DFT results

YTlCs₂Cl₆ (P2₁/c); r²SCAN+rVV10; energy separation between the two highest valence bands 0.00 eV